PET-OMat-S (machine-learned potential) predicts that monoclinic MgAgGaSe3 (space group Cm) has a unit cell volume (Z = 2) of 315.2 Å³.